Computed values

formula  symmetry  method  formation energy [eV/atom]
Mg2 Nd1 Pd9  P4/mmm, tetragonal  r2SCAN meta-GGA  -0.56
NaAlS2  I-4m2  MACE-MPA-0 (machine-learned potential)  -1.15